First-principles data

[r²SCAN] Sc2V3Si4 (space group P21/c): unit cell volume = 266.9 Å³, number of formula units Z = 2